DFT results

Formula, Space group, System, Theory, Result
orthorhombic SrPd₅Ga₂, "Immm, #71", "(100) plane strained biaxially by +2.4%, remaining dimensions unchanged", DFT (r2SCAN), mean nearest-neighbor separation 2.600 angstrom; minimum first-shell distance around Sr 3.360 angstrom; longest Sr bond length in the first coordination shell 3.987 angstrom
monoclinic Au₂ClF₃, "C2, #5", applied [001]–[010] shear of +5.4%, r2SCAN+D3(BJ), mean nearest-neighbor separation 2.096 angstrom; minimum first-shell distance around F 1.999 angstrom; longest F bond length in the first coordination shell 2.232 angstrom
hexagonal TiZn₃, "P6₃/mmc, #194", lattice fixed to that of ZrZn₃, DFT (r2SCAN), mean nearest-neighbor separation 2.731 angstrom; mean distance between the titanium site and the 12 closest atoms 2.844 angstrom
RbZnBi, P4/nmm, on the lattice of KZnBi, DFT (r2SCAN), mean nearest-neighbor separation 3.088 angstrom; mean distance between the rubidium site and the 9 closest atoms 3.635 angstrom
rhombohedral Mg₄Pt₂Ag, "R3̄m, #166", "(101̄1) slab, 11.5 Å thick layer", DFT (r2SCAN), mean nearest-neighbor separation 2.635 angstrom; slab thickness d between the centres of the outermost atoms 10.59 angstrom; shortest interatomic distance 2.520 angstrom
Hf3TiS8, -, sheet, DFT (r2SCAN), mean nearest-neighbor separation 2.497 angstrom; separation of the outermost nuclei along the surface normal 2.924 angstrom; a-axis length 3.601 angstrom; b-axis length 12.45 angstrom; mean distance between the sulfur site and the 3 closest atoms 2.518 angstrom
monoclinic ordered Sr₀.₅Ca₀.₅GeSe₂, "P2/m, #10", "(001) plane strained biaxially by +2.4%, remaining dimensions unchanged", DFT (r2SCAN), mean nearest-neighbor separation 2.950 angstrom; minimum first-shell distance around Ca 3.025 angstrom; longest Ca bond length in the first coordination shell 3.036 angstrom
TaTi2O6, P-31m, "(11-20) surface, 5.0 Å film", DFT (r2SCAN), mean nearest-neighbor separation 1.854 angstrom; slab thickness d between the centres of the outermost atoms 4.456 angstrom; shortest interatomic distance 1.813 angstrom
trigonal ZnS, "P3m1, #156", applied [0001]–[11̄00] shear of +5.4%, DFT (r2SCAN), mean nearest-neighbor separation 2.327 angstrom; minimum first-shell distance around Zn 2.323 angstrom; longest Zn bond length in the first coordination shell 2.348 angstrom
orthorhombic ScAu₄In, "Cmmm, #65", lattice fixed to that of YAu₄In, DFT (r2SCAN), mean nearest-neighbor separation 2.954 angstrom; mean distance between the scandium site and the 10 closest atoms 2.974 angstrom
ScMoC2, -, "(11-20) film, about 8 Å thick (on the ordered crystal's own axes), with Lu for the outermost Sc", DFT-PBEsol, mean nearest-neighbor separation 2.014 angstrom; separation of the outermost nuclei along the surface normal 6.523 angstrom; nearest-neighbour distance from a substitution site to the rest of the slab 2.312 angstrom
tetragonal BaIn₂O₂, "I4₁/amd, #141", lattice fixed to that of BaAu₂O₂, DFT (r2SCAN), mean nearest-neighbor separation 2.218 angstrom; mean distance between the indium site and the 2 closest atoms 2.169 angstrom
hexagonal SrAgSn, "P6₃/mmc, #194", lattice fixed to that of BaAgSn, DFT-PBEsol, mean nearest-neighbor separation 3.040 angstrom; mean distance between the strontium site and the 12 closest atoms 3.652 angstrom
TiMo2, P-3m1, "(10-11) surface, 8.9 Å film", DFT (r2SCAN), mean nearest-neighbor separation 2.605 angstrom; slab thickness d between the centres of the outermost atoms 7.607 angstrom; shortest interatomic distance 2.477 angstrom
monoclinic Ba₃Ag₂Sn₂, "C2/m, #12", "(010) slab, 12.4 Å thick layer", DFT (r2SCAN), mean nearest-neighbor separation 3.093 angstrom; slab thickness d between the centres of the outermost atoms 10.10 angstrom; shortest interatomic distance 2.778 angstrom
orthorhombic ordered Zn₀.₅Hg₀.₅S, "Pmn2₁, #31", "(001) plane strained biaxially by +1.5%, remaining dimensions unchanged", hybrid DFT (HSE06), mean nearest-neighbor separation 2.432 angstrom; minimum first-shell distance around Zn 2.403 angstrom; longest Zn bond length in the first coordination shell 2.452 angstrom